Calculated properties

orthorhombic barium palladium phosphide Ba₃PdP₄ in Immm was studied in r2SCAN+rVV10, where its Fermi-level DOS projected onto Ba 5d orbitals (per eV per Ba atom) equals 0.17, its Fermi-level DOS projected onto Pd 4d orbitals (per eV per Pd atom) equals 0.29 and its Fermi-level DOS projected onto P 3p orbitals (per eV per P atom) equals 0.23.

orthorhombic nickel rhodium oxide NiRhO₂ in Pmmm was studied in r2SCAN+U, where its Fermi-level DOS projected onto Ni 3d orbitals (per eV per Ni atom) equals 0.27, its Fermi-level DOS projected onto Rh 4d orbitals (per eV per Rh atom) equals 1.10 and its Fermi-level DOS projected onto O 2p orbitals (per eV per O atom) equals 0.15.

orthorhombic yttrium platinum germanide YPtGe in Imm2 was studied in r²SCAN, where its Fermi-level DOS projected onto Y 4d orbitals (per eV per Y atom) equals 0.36, its Fermi-level DOS projected onto Pt 5d orbitals (per eV per Pt atom) equals 0.18, its Fermi-level DOS projected onto Ge 4s orbitals (per eV per Ge atom) equals 0.018 and its Fermi-level DOS projected onto Ge 4p orbitals (per eV per Ge atom) equals 0.28.

tetragonal tantalum ruthenium gallium boride Ta₂Ru₅GaB₂ in P4/mbm was studied in r²SCAN, where its Fermi-level DOS projected onto Ta 5d orbitals (per eV per Ta atom) equals 0.41, its Fermi-level DOS projected onto Ru 4d orbitals (per eV per Ru atom) equals 0.42, its Fermi-level DOS projected onto Ga 4s orbitals (per eV per Ga atom) equals 0.007, its Fermi-level DOS projected onto Ga 4p orbitals (per eV per Ga atom) equals 0.084 and its Fermi-level DOS projected onto B 2p orbitals (per eV per B atom) equals 0.067.

Within r²SCAN, tetragonal Nb-Pd-In compound NbPd₁₂In₃ in P4/mmm is found to have a Fermi-level DOS projected onto Nb 4d orbitals (per eV per Nb atom) of 0.35, a Fermi-level DOS projected onto Pd 4d orbitals (per eV per Pd atom) of 0.30, a Fermi-level DOS projected onto In 5s orbitals (per eV per In atom) of 0.11 and a Fermi-level DOS projected onto In 5p orbitals (per eV per In atom) of 0.15.

Within r²SCAN, orthorhombic Sc-Ga compound ScGa₄ in Imma is found to have a Fermi-level DOS projected onto Sc 3d orbitals (per eV per Sc atom) of 0.43, a Fermi-level DOS projected onto Ga 4s orbitals (per eV per Ga atom) of 0.066 and a Fermi-level DOS projected onto Ga 4p orbitals (per eV per Ga atom) of 0.17.

monoclinic Cu-Ag-In compound Cu₂Ag₃In₄ in C2/m was studied in r²SCAN, where its Fermi-level DOS projected onto Cu 3d orbitals (per eV per Cu atom) equals 0.073, its Fermi-level DOS projected onto Ag 4d orbitals (per eV per Ag atom) equals 0.047, its Fermi-level DOS projected onto In 5s orbitals (per eV per In atom) equals 0.094 and its Fermi-level DOS projected onto In 5p orbitals (per eV per In atom) equals 0.39.

hexagonal Li-Mg-Ga compound Li₄MgGa in P6/mmm was studied in r²SCAN, where its Fermi-level DOS projected onto Ga 4s orbitals (per eV per Ga atom) equals 0.038 and its Fermi-level DOS projected onto Ga 4p orbitals (per eV per Ga atom) equals 1.07.

BiCrS2 in P21/m was studied in r2SCAN+rVV10, where its Fermi-level DOS projected onto Bi 6s orbitals (per eV per Bi atom) equals 0.028, its Fermi-level DOS projected onto Bi 6p orbitals (per eV per Bi atom) equals 0.38, its Fermi-level DOS projected onto Cr 3d orbitals (per eV per Cr atom) equals 0.033 and its Fermi-level DOS projected onto S 3p orbitals (per eV per S atom) equals 0.018.

Within r²SCAN, orthorhombic Pt-Cu-Au compound PtCu₂Au₅ in Pbam is found to have a Fermi-level DOS projected onto Pt 5d orbitals (per eV per Pt atom) of 0.35, a Fermi-level DOS projected onto Cu 3d orbitals (per eV per Cu atom) of 0.18 and a Fermi-level DOS projected onto Au 5d orbitals (per eV per Au atom) of 0.074.

tetragonal Sc-Hf-Pt compound ScHf₂Pt₉ in P4/mmm was studied in r²SCAN, where its Fermi-level DOS projected onto Sc 3d orbitals (per eV per Sc atom) equals 0.043, its Fermi-level DOS projected onto Hf 5d orbitals (per eV per Hf atom) equals 0.058 and its Fermi-level DOS projected onto Pt 5d orbitals (per eV per Pt atom) equals 0.38.

orthorhombic lanthanum yttrium sulfide LaY₃S₄ in Cmmm was studied in r²SCAN, where its Fermi-level DOS projected onto La 5d orbitals (per eV per La atom) equals 0.73, its Fermi-level DOS projected onto La 4f orbitals (per eV per La atom) equals 0.22, its Fermi-level DOS projected onto Y 4d orbitals (per eV per Y atom) equals 0.71 and its Fermi-level DOS projected onto S 3p orbitals (per eV per S atom) equals 0.072.